DFT results

## ErOF (R-3m)
r2SCAN results
remark: 4f levels left out
computed band gap: 5.73 eV

## TiPtS2Se2 (P3m1), ε = -3% along [1-100], all other strain components zero
r2SCAN results
computed band gap: 0.00 eV

## Cd5S3Se2 (I-4m2), +1% uniaxial strain along [001]
HSE06 results
computed band gap: 1.72 eV

## Sc3CuZn2 (P4/mmm)
r2SCAN results
computed band gap: 0.00 eV

## ZrTa3B6 (Amm2)
r2SCAN results
computed band gap: 0.00 eV

## Mo2RhCo (P4/mmm)
HSE06 results
computed band gap: 0.00 eV

## Ca2SnS4 (Pbam)
DD-r²SCANH with spin-orbit coupling results
computed band gap: 2.03 eV
expt.: Ca2SnS4 (orthorhombic): band gap = 2.32 eV

## In4Sn5 (C2/m)
r2SCAN results
computed band gap: 0.00 eV

## Cd3GeO (Pm-3m)
rMGGAC results
computed band gap: 0.00 eV

## SnSb3S3Br5 (P1)
HSE06 results
computed band gap: 2.07 eV

## FrZnBi (P-6m2)
HSE06 results
computed band gap: 0.00 eV

## CdZnTe2 (R3m)
LDA results
computed band gap: 0.48 eV

## Ag2CoGaF7 (Imma)
HSE06 results
computed band gap: 2.90 eV

## Tl3LaO6 (P21/m)
HSE06 results
computed band gap: 1.26 eV

## AuInSn (F-43m)
HSE06 results
computed band gap: 0.00 eV

## AgFeGeO4 (I-4)
r²SCAN+U results
computed band gap: 1.89 eV

## KPb2Cl5 (P21/c)
HSE06 results
computed band gap: 4.59 eV
expt.: band gap = 4.79 eV (monoclinic)

## Pd8AuBi2 (Imm2)
r2SCAN results
computed band gap: 0.00 eV

## ScGa2AlO6 (Pna21)
PBE0 results
computed band gap: 6.34 eV

## GeS2 (I-42d)
BEEF-vdW results
computed band gap: 2.61 eV
expt.: GeS2 (phase not stated): band gap = 3.4 eV

## InAlS2(010) slab (Ima2), slab thickness = 18.0 Å
HISS results
computed band gap: 2.01 eV

## Hf3Mn8Al (Cm)
r2SCAN results
computed band gap: 0.00 eV

## BONH2 (P21/m)
HSE06+D3 results
computed band gap: 6.06 eV

## OsO2F3 (P21/c)
r²SCAN+rVV10 results
computed band gap: 0.93 eV